First-principles data

According to DFT (r2SCAN), trigonal Ce₈BiTh₃O₂₄ in P-3m1, #164 (remark: the magnetic order is undecided) has a net magnetic moment μ of 0.03 μ_B/atom.
At the DFT (r2SCAN) level, trigonal GeSiTe₃ in P-31m, #162 shows a net magnetic moment μ of 0.00 μ_B/atom.
At the r2SCAN+U level, Li2FeV(PO4)2 in P21/m shows a net magnetic moment μ of 0.00 μ_B/atom.
At the DFT (r2SCAN) level, monoclinic Sc₅Te₆ in C2/m, #12 shows a net magnetic moment μ of 0.00 μ_B/atom.
At the r2SCAN+rVV10 level, rhombohedral Nb₂MoTe₄Se₂ in R3m, #160 shows a net magnetic moment μ of 0.00 μ_B/atom.
According to r2SCAN+D4, rhombohedral Th₃C₂Bi₂ in R-3m, #166 has a net magnetic moment μ of 0.00 μ_B/atom.
According to MN15-L, monoclinic NaLiTiCrSe₄ in P2/m, #10 (superlattice period 1 + 1) (remark: doubtful) has a net magnetic moment μ of 0.28 μ_B/atom.
At the r2SCAN+rVV10 level, triclinic Na₂PdIBr₆ in P1, #1 shows a net magnetic moment μ of 0.00 μ_B/atom.
At the r2SCAN+rVV10 level, orthorhombic Ag₂SnTeSe₂ in Cmc2₁, #36 shows a net magnetic moment μ of 0.00 μ_B/atom.
At the LAK level, Ni2TiSn in Fm-3m shows a net magnetic moment μ of 0.00 μ_B/atom.
At the r2SCAN+U level, orthorhombic rubidium chromate in Fddd, #70 shows a net magnetic moment μ of 0.00 μ_B/atom.
According to r2SCAN+U, monoclinic PbCo(SO₄)₂ in C2/m, #12 has a net magnetic moment μ of 0.00 μ_B/atom.
At the r2SCAN+U level, tetragonal CrNbVO₆ in P4₂nm, #102 shows a net magnetic moment μ of 0.44 μ_B/atom.
At the DFT (r2SCAN) level, rhombohedral Ag₅Fe₃F₁₄ in R-3m, #166 (remark: the magnetic order is undecided) shows a net magnetic moment μ of 0.00 μ_B/atom. When Ag5Fe3F14 (phase not stated) is measured, the saturation moment per atom is 0.226 μB (powder, extrapolated to 0 K).
At the r2SCAN+rVV10 level, Na3LiU3Se8 in R-3m shows a net magnetic moment μ of 0.00 μ_B/atom.
At the DFT (r2SCAN) level, Fe4Nb18O51 in C2/m shows a net magnetic moment μ of 0.00 μ_B/atom.